crystal  symmetry  case  method  remark  E$_{f}$ [eV atom⁻¹]  lab value
K$_{3}$Ni$_{2}$O$_{4}$  Cmcm, No. 63  -  r²SCAN+U  -  -1.3  -
Ca$_{2}$Pt$_{4}$InSn$_{3}$  P$\bar{4}$m2, No. 115  -  r²SCAN  -  -0.8  -
LiLa4CoO8  Cmmm  -  r²SCAN+U  -  -3.2  -
SrSeO4  P21/c  -  rev-vdW-DF2  -  -1.8  formation enthalpy = -1156 kJ/mol (monoclinic)
SrCaBr4  P2/m  -  r²SCAN+rVV10  -  -2.3  -
SnHg3Se4  I-42m  -  GGA-PBEsol  -  -0.2  -
Cu$_{2}$Hf$_{2}$O$_{5}$  P2$_{1}$/c, No. 14  -  r²SCAN  -  -2.6  -
Ta$_{2}$MnFe$_{3}$  P6$_{3}$/mmc, No. 194  -  r²SCAN  -  -0.1  -
Mo$_{2}$IrNiCu$_{2}$Al$_{2}$  P$\bar{4}$m2, No. 115  -  r²SCAN  -  -0.1  -
CaYGaSi  Amm2  -  HSE06  doubtful: it includes the strain energy of another functional's geometry  -0.7  -
ScNi$_{4}$Co  F$\bar{4}$3m, No. 216  -  OFR2  -  -0.2  -
PrFe$_{4}$P$_{12}$  Im$\bar{3}$, No. 204  -  r²SCANh  -  -0.5  -
Sc$_{2}$Co$_{3}$Pt  R$\bar{3}$m, No. 166  -  HSE06  -  -0.7  -
MoPt$_{12}$Al$_{3}$  P4/mmm, No. 123  -  r²SCAN  -  -0.6  -
calcium metaphosphate  Cc, No. 9  -  r²SCAN  -  -2.7  CaP2O6 (amorphous): formation enthalpy = -587 kcal/mol (298 K, glassy)
RuPN  Cm, No. 8  -  N12  doubtful: it includes the strain energy of another functional's geometry  -0.1  -
Sc$_{6}$Mg$_{5}$Ag  Cmmm, No. 65  -  r²SCAN  -  -0.1  -
CaAg$_{6}$Ge$_{2}$  P4/mmm, No. 123  -  r²SCAN+rVV10  -  -0.2  -
V$_{2}$CS$_{2}$  R$\bar{3}$m, No. 166  -  r²SCAN+rVV10  -  -0.9  -
Ti3P-type Ta$_{3}$Si  -  -  r²SCAN  -  -0.5  formation enthalpy = -154 kJ/mol (298 K)
Ti6BSb2  P-62m  -  LDA  -  -0.6  -
IrRhPt$_{10}$  C2/m, No. 12  -  LDA  -  0.0  -
Ni$_{6}$AlGe  P4/mmm, No. 123  -  r²SCAN  -  -0.3  -
MnFe$_{2}$Sn  Fm$\bar{3}$m, No. 225  -  GGA-PBEsol  not the ground state  0.1  -
NaHoS$_{2}$  R$\bar{3}$m, No. 166  -  r²SCAN  -  -2.2  -
MnFeGe  Pnma  -  r²SCAN  doubtful: it includes the strain energy of another functional's geometry  -0.2  -
Pd$_{3}$AuSn$_{2}$Sb$_{6}$  R$\bar{3}$, No. 148  -  r²SCAN  -  -0.2  -
TiRhAs  Pnma, No. 62  -  r²SCAN  -  -1.0  -
CuNiF$_{4}$  Pc, No. 7  -  r²SCAN+U  -  -2.1  -
YbCoH4  Cmcm  -  r²SCAN  -  -0.5  -
TlCrO2Cl2  Pmm2  spins ferromagnetic  rVV10  -  -1.2  -
La$_{2}$Pd$_{3}$Ge$_{5}$  Ibam, No. 72  -  r²SCAN  -  -0.8  -